Simulation summary

- orthorhombic Ba2Pd2Zn (space group Immm): DFT (r2SCAN) principal component of the electric field gradient at the barium site 7.90 ×10²¹ V/m², EFG asymmetry (Ba) 0.70, Ba NQCC (absolute value) 45.1 MHz, highest Ba NQR frequency 24.3 MHz, principal component of the electric field gradient at the palladium site 10.5 ×10²¹ V/m², EFG asymmetry (Pd) 0.70